InAl3N3P (Amm2) by HISS -> density of states within about 0.2 eV of the Fermi level 0.014 states/eV per atom
intermetallic Sr4AgZn3 (100) (Pmm2), Sr2AgZn-terminated, with Sr2Zn2 beneath by r2SCAN -> work function 2.84 eV
intermetallic Ti5Fe (P4/mmm) by PBEsol -> bulk modulus 134 GPa
Fe2CoAlC (iron cobalt aluminum carbide) (P4/mmm) by r2SCAN -> net moment 0.00 μB per atom
aluminum tantalate (Pnc2) by r2SCAN -> bulk over shear modulus 2.24, longitudinal sound speed 6.92 km/s, transverse sound speed 3.66 km/s, mean sound speed 4.09 km/s, Debye temperature 564 K, minimum lattice thermal conductivity 1.7 W/(m K)
Cd2Si2P3Sb (C2), with the lattice vectors of Cd2Si2P3As by PBEsol -> lowest optical phonon at the zone centre (negative if imaginary) 42.00 cm⁻¹
(TaxNb1−x)2O5 (x = 0.625) (C2/c), statistically disordered mixed crystal by HSE06 -> computed band gap with spin-orbit coupling 4.36 eV, computed least direct gap 4.57 eV, computed gap bowing 0.76 eV
CsCoRuF6 (cesium cobalt ruthenium fluoride) (P-1) by r2SCAN+U -> hole mass (along [01−1]) 2.0 m_e
UMo6S8 (R-3) by r2SCAN -> sizes of spin moments (with spin-orbit coupling, U) 2.23 μB, net spin moment (with spin-orbit coupling) 2.05 μB per formula unit
Ba3Ta6Si4O26 (P-62m) by r2SCAN -> bulk modulus 112 GPa
intermetallic BaZnAl (Cmcm) by r2SCAN+rVV10 -> width of hyperbolic range 0.00 eV, mean interband ε2 from 800 to 2500 nm 21
ZrS2(0001) on B6As(0001) by r2SCAN+rVV10 -> work of separation 1.55 J/m², shortest distance across 1.90 Å, interface dipole 1.44 eV
YCoCuSi2 (I-4m2) by r2SCAN -> site moments (Co) 1.34 μB, site moments (Cu) 0.08 μB
rutile GeO2 (P42/mnm) by full matrix elements in PBEsol, on HSE06's bands -> electron mobility from full matrix elements 410 cm²/(V s)
lithium orthoniobate (Pmn21), holes by HSE06+SOC (remark: The holes are so heavy that they may hop rather than move in bands, which the calculation assumes) -> highest power factor over relaxation time (300 K) 18 ×10¹⁰ W/(m K² s), highest power factor over relaxation time (600 K) 25 ×10¹⁰ W/(m K² s), highest power factor over relaxation time (900 K) 27 ×10¹⁰ W/(m K² s)
disilicon dinitride oxide (Cmc21), H at an interstitial site neighboring N-site C (H_i–C_N) by HSE06 -> binding energy (positive if they attract) (Fermi level at the valence band's top) -0.01 eV, binding energy (positive if they attract) (Fermi level at mid-gap) 2.80 eV, binding energy (positive if they attract) (between neutral defects) 4.53 eV
C18H16N6 (P21/c) by r2SCAN+rVV10 shifted to the HSE06 gap -> refractive index at long wavelengths 1.80, electronic permittivity 3.22, refractive index at 589 nm 1.85, birefringence at long wavelengths 0.115, birefringence at 589 nm 0.109, Abbe number 19
intermetallic La3Mg2Al (P-3m1) by r2SCAN -> volume 29.9 Å³ per atom
intermetallic Ca3Cu8Ga (R3m) by r2SCAN -> reflectance (450 nm) 54 %, reflectance (550 nm) 58 %, reflectance (633 nm) 65 %, reflectance (650 nm) 65 %
K2CaSnTe4 (potassium calcium tin telluride) (I-42m) by r2SCAN+rVV10 -> hole mass (in the ab plane) 0.74 m_e, hole mass (along c) 3.3 m_e
β-FeB (Pnma) by r2SCAN -> rms displacement along one axis at 298 K (Fe) 0.056 Å, rms displacement along one axis at 298 K (B) 0.064 Å
V4CoNi3Cu4 (P2/m) by r2SCAN -> shear modulus 73 GPa, Young's modulus 195 GPa
NiCo3O8 (nickel cobalt oxide) (R-3m), at 300 kelvin by r2SCAN+U+rVV10 -> lattice thermal conductivity within one 100 nm grain (a) 85 W/(m K), lattice thermal conductivity within one 100 nm grain (b) 85 W/(m K), lattice thermal conductivity within one 100 nm grain (c) 2.6 W/(m K)
BaEuZn4Si3Ge (Amm2), 1 + 1 superlattice by MGGAC -> spin polarisation near the Fermi level 67.36 %, largest spin moment on one atom 6.559 μB
Sr3Pt2Ge4 (strontium platinum germanide) (C2/m) by r2SCAN -> colour CIELAB (L*) 73, colour CIELAB (a*) -5, colour CIELAB (b*) 3, colour CIELAB (C*) 6
ZrTiGe (zirconium titanium germanide) (I4/mmm) by HSE06 -> volume 17.9 Å³ per atom
intermetallic Sc3Ga5 (Pnma) by r2SCAN -> elastic constant (C11) 120 GPa, elastic constant (C12) 48.3 GPa, elastic constant (C13) 86.5 GPa, elastic constant (C22) 170 GPa, elastic constant (C23) 49.1 GPa, elastic constant (C33) 121 GPa
C8H8Br2N2OSTe (P-1) by HSE06 -> computed band gap 2.16 eV
BaYF5 (barium yttrium fluoride) (P21/m) by r2SCAN -> energy above hull 62 meV/atom, cohesive energy 5.84 eV/atom, density 4.68 g/cm³
intermetallic Pt2NiAl (P4/mmm) by r2SCAN -> plasma frequency 4.37 eV, rms Fermi velocity 4.89 ×10⁵ m/s, resistivity times mean free path 13.6 ×10⁻¹⁶ Ω m², lowest plasma frequency 4.15 eV, highest plasma frequency 4.78 eV, resistivity times mean free path along best axis 12.4 ×10⁻¹⁶ Ω m²
B-type scandium oxide (C2/m), O-site C (CO), site 2a: 0 0 0 by r2SCAN with HSE06 band edges (remark: further charges may be stable) -> unpaired electrons (charge +4) 0.00, unpaired electrons (charge +3) 1, unpaired electrons (charge +2) 2, unpaired electrons (charge +1) 1, unpaired electrons (charge -1) 1
Pr2Pd3Ge5 (Ibam), (121) surface by r2SCAN -> surface energy 1.09 J/m²